First-principles data

## Fe2BaP2 (#139)
LDA results
unit cell volume: 169.1 Å³
number of formula units Z: 2

## RbCrS2O8 (P-3)
HSE results
unit cell volume: 171.7 Å³
number of atoms in the cell: 12
volume per atom: 14.31 Å³

## AgCo2Zr2 (#71)
PET-OMat-S (machine-learned potential) results
volume of the unit cell: 166.0 Å³
number of atoms in the cell: 10
volume per atom: 16.60 Å³

## InRu2Y2 (#127)
r²SCAN results
conventional cell volume (10 atoms): 212.3 Å³